Simulation summary

With r2SCAN, we obtain for the (111) surface of Ba2CePtO6 [Fm-3m] (ending in half a plane of Pt over BaO3) a calculated band gap energy at the crystal face of 0.87 eV. With r2SCAN, we obtain for the (310) face of Aurivillius-phase Bi2W2O9 [#60] (terminated by O (out of 3 O) over O, W, Bi, O, 2 O, 2 O (out of 3 O) and O) a calculated band gap energy at the crystal face of 2.50 eV. Calculations on the (110) face of Ge4 Se3 Te1 [#31] (terminated by a half-occupied layer of Te over Ge) with r2SCAN+rVV10 yield a calculated band gap energy at the crystal face of 0.67 eV. Calculations on the (122) face of C6H4AgN5 [#2] (terminated by AgCN5H3 over C5H) with r2SCAN+rVV10 yield a calculated band gap energy at the crystal face of 2.88 eV. With r2SCAN, we obtain for the (10-2) surface of NaHSeO4 [P21/c] (ending in half a plane of O over H) a calculated band gap energy at the crystal face of 4.41 eV. With r2SCAN, we obtain for the (001) face of scheelite-type SrZnF4 (terminated by 2 F over SrZn) a calculated band gap energy at the crystal face of 5.57 eV. With r2SCAN, we obtain for the (10-11) surface of BaSb2O6 [P-31m] (ending in 2 O over Sb) a calculated band gap energy at the crystal face of 3.08 eV. Calculations on the (010) face of silver tin phosphide Ag3SnP7 [#11] (terminated by a half-occupied layer of AgSnP over Ag) with r2SCAN yield a calculated band gap energy at the crystal face of 0.00 eV. Calculations on the (010) surface of In2Te3 [Imm2] (ending in In over Te) with r2SCAN+rVV10 yield a calculated band gap energy at the crystal face of 0.56 eV. Calculations on the (210) face of strontium metasilicate (SrSiO3) [#221] (terminated by a half-occupied layer of SrO over SiO2) with r2SCAN yield a calculated band gap energy at the crystal face of 3.59 eV. With r2SCAN, we obtain for the (001) face of alpha-zinc pyrovanadate (terminated by Zn over O) a calculated band gap energy at the crystal face of 2.80 eV. With r2SCAN, we obtain for the (001) face of hafnium titanium platinum antimonide HfTi2Pt4Sb4 [#121] (terminated by a half-occupied layer of HfSb2 over 2 Pt) a calculated band gap energy at the crystal face of 0.00 eV. With r2SCAN, we obtain for the (001) face of barium yttrium fluoride BaYF5 [#15] (terminated by F over F and BaYF) a calculated band gap energy at the crystal face of 7.17 eV. Calculations on the (0001) surface of hexagonal Ge2Sb2Te5 [P-3m1] (ending in Te over Sb) with r2SCAN+rVV10 yield a calculated band gap energy at the crystal face of 0.30 eV.